[r2SCAN] Al₂Cu₂MgPd₂Zr (P4̄m2, No. 115): interband part of Im ε(ω) at a photon energy of 3 eV = 13, interband part of Im ε(ω) at a photon energy of 5 eV = 8.2
[r2SCAN] BaCu2Ga2 (C2/c): interband part of Im ε(ω) at a photon energy of 0.5 eV = 59, interband part of Im ε(ω) at a photon energy of 0.75 eV = 37, interband part of Im ε(ω) at a photon energy of 1 eV = 28, interband part of Im ε(ω) at a photon energy of 1.25 eV = 27, interband part of Im ε(ω) at a photon energy of 1.5 eV = 23, interband part of Im ε(ω) at a photon energy of 2 eV = 17
[r2SCAN] P₄U₃Y (Cmmm, No. 65): interband part of Im ε(ω) at a photon energy of 0.5 eV = 25, interband part of Im ε(ω) at a photon energy of 0.75 eV = 18, interband part of Im ε(ω) at a photon energy of 1 eV = 13, interband part of Im ε(ω) at a photon energy of 1.25 eV = 10, interband part of Im ε(ω) at a photon energy of 1.5 eV = 8.1, interband part of Im ε(ω) at a photon energy of 2 eV = 8.0
[r2SCAN] AuC₂Nb₄Sb (P6̄m2, No. 187): interband part of Im ε(ω) at a photon energy of 3 eV = 19, interband part of Im ε(ω) at a photon energy of 5 eV = 11
[r2SCAN] Al₂ScZr (P4/mmm, No. 123): interband part of Im ε(ω) at a photon energy of 3 eV = 14, interband part of Im ε(ω) at a photon energy of 5 eV = 9.7
[r2SCAN] Ti3CrRh2 (Cmmm): interband part of Im ε(ω) at a photon energy of 0.5 eV = 59, interband part of Im ε(ω) at a photon energy of 0.75 eV = 42, interband part of Im ε(ω) at a photon energy of 1 eV = 39, interband part of Im ε(ω) at a photon energy of 1.25 eV = 40, interband part of Im ε(ω) at a photon energy of 1.5 eV = 41, interband part of Im ε(ω) at a photon energy of 2 eV = 37
[r2SCAN] Mg₂Rh₅Si₂Sn (P4/mbm, No. 127): interband part of Im ε(ω) at a photon energy of 3 eV = 10, interband part of Im ε(ω) at a photon energy of 5 eV = 8.0
[r2SCAN] Pd₃Rh₃Ti₂ (Pmmm, No. 47): interband part of Im ε(ω) at a photon energy of 3 eV = 25, interband part of Im ε(ω) at a photon energy of 5 eV = 6.1
[r2SCAN] BaRh₂Sn₂ (P4/nmm, No. 129): interband part of Im ε(ω) at a photon energy of 3 eV = 6.5, interband part of Im ε(ω) at a photon energy of 5 eV = 5.9
[r2SCAN] IrTi₂ (Cmcm, No. 63): interband part of Im ε(ω) at a photon energy of 0.5 eV = 39, interband part of Im ε(ω) at a photon energy of 0.75 eV = 42, interband part of Im ε(ω) at a photon energy of 1 eV = 40, interband part of Im ε(ω) at a photon energy of 1.25 eV = 38, interband part of Im ε(ω) at a photon energy of 1.5 eV = 40, interband part of Im ε(ω) at a photon energy of 2 eV = 31
[r2SCAN] O₆PtSr₂Zn (I4/m, No. 87): interband part of Im ε(ω) at a photon energy of 0.5 eV = 5.5, interband part of Im ε(ω) at a photon energy of 0.75 eV = 7.9, interband part of Im ε(ω) at a photon energy of 1 eV = 6.5, interband part of Im ε(ω) at a photon energy of 1.25 eV = 4.2, interband part of Im ε(ω) at a photon energy of 1.5 eV = 4.7, interband part of Im ε(ω) at a photon energy of 2 eV = 2.2
[r2SCAN] Ag₂Au₂Ca₃ (Cmmm, No. 65): interband part of Im ε(ω) at a photon energy of 3 eV = 4.1, interband part of Im ε(ω) at a photon energy of 5 eV = 4.6